Computed values

Formula & Space group & Method & Result \\
\hline
Zr2SSe3 & P3m1, #156 & PBE+D3(BJ) & volume of the unit cell 142.4 Å³; number of formula units Z 1 \\
La2SbTe3 & P-4m2, #115 & r2SCAN+rVV10 & volume of the unit cell 188.8 Å³; number of formula units Z 1 \\
Rh2NiCu2Al5 & Cm, #8 & r2SCAN & volume of the unit cell (Z = 2) 280.4 Å³ \\
KTi2VO6 & P-1, #2 & r2SCAN+rVV10 & volume of the unit cell (20 atoms) 259.4 Å³; volume per atom 12.97 Å³ \\
PdIr & R-3m & PET-OMAD-S (machine-learned potential) & volume of the unit cell (hexagonal axes) 171.2 Å³; number of atoms in the cell 12 \\
Y3HfO & Pm-3m, #221 & PBEsol & volume of the unit cell (5 atoms) 107.5 Å³ \\
LiCaBi & P-62m & PBE & volume of the unit cell (Z = 3) 241.0 Å³ \\
Hf3Si3N8 & P-6, #174 & LDA & volume of the unit cell (14 atoms) 184.0 Å³ \\
B20 ruthenium monosilicide & - & r2SCAN & volume of the unit cell 104.4 Å³; number of atoms in the cell 8 \\
MnNiZn & I4mm, #107 & r2SCAN & volume of the unit cell 76.14 Å³; number of atoms in the cell 6 \\
Pb2HfSnO6 & I4mm & PBEsol & volume of the unit cell (20 atoms) 278.0 Å³ \\
W3ReMn8 & P3m1, #156 & SCAN & volume of the unit cell (12 atoms) 141.3 Å³ \\
SnBr2 & Pnna & r2SCAN+rVV10 & volume of the unit cell 801.4 Å³; number of formula units Z 8 \\
RaGdAgTe3 & Cmcm, #63 & r2SCAN+rVV10 & volume of the unit cell (Z = 4) 801.8 Å³ \\
MgZn5Te6 & P-31m, #162 & r2SCAN & volume of the unit cell (Z = 1) 290.3 Å³ \\
In3AlN2P2 & Cmm2, #35 & PET-MAD-S 1.6 (machine-learned potential) & volume of the unit cell 299.1 Å³; number of formula units Z 2 \\
AlGaP2 & P3m1, #156 & PBE & volume of the unit cell 83.46 Å³; number of formula units Z 1 \\
Sr4Ni3PtIn4 & Pm, #6 & MACE-MPA-0 (machine-learned potential) & volume of the unit cell 291.0 Å³; number of atoms in the cell 12 \\
CdZnSSe & Pmc21, #26 & PBEsol & volume of the unit cell (8 atoms) 187.6 Å³ \\
Ru4Rh5 & I4/mmm & r2SCAN & volume of the unit cell 245.3 Å³; number of formula units Z 2 \\
Zr2AuAg & I4/mmm, #139 & PET-MAD-S 1.6 (machine-learned potential) & volume of the unit cell (Z = 2) 157.0 Å³ \\
In2GeS5 & P1, #1 & HSE06 & volume of the unit cell 230.6 Å³; number of atoms in the cell 8; volume per atom 28.83 Å³ \\
Sn5Si3 & Cm & PET-OMat-S (machine-learned potential) & volume of the unit cell 480.4 Å³; number of atoms in the cell 16; volume per atom 30.02 Å³ \\
CaPt2As & Pnma, #62 & r2SCAN+rVV10 & volume of the unit cell (16 atoms) 292.3 Å³; volume per atom 18.27 Å³ \\
PdPb2 & I4/mcm, #140 & r2SCAN & volume of the unit cell (12 atoms) 284.4 Å³ \\
RuMo2Al & Ama2, #40 & PBEsol & volume of the unit cell (Z = 4) 231.8 Å³; volume per atom 14.49 Å³ \\
α-Y2Si2O7 & P-1 & r2SCAN & volume of the unit cell 525.8 Å³; number of atoms in the cell 44 \\
GaSCl & R3m, #160 & HSE06+D3 & volume of the unit cell (hexagonal axes) 215.2 Å³; number of atoms in the cell 9; volume per atom 23.92 Å³ \\
ScGaAl2N4 & Cmmm & PBEsol & volume of the unit cell 149.7 Å³; number of atoms in the cell 16; volume per atom 9.359 Å³ \\
TaTe2 & Pa-3 & PBE+D3(BJ) & volume of the unit cell 313.7 Å³; number of atoms in the cell 12 \\
Ag3In3GaSb & Pm & r2SCAN & volume of the unit cell 183.7 Å³; number of atoms in the cell 8; volume per atom 22.96 Å³ \\
CsKVF7 & P21/m, #11 & r2SCAN+U & volume of the unit cell 353.6 Å³; number of atoms in the cell 20 \\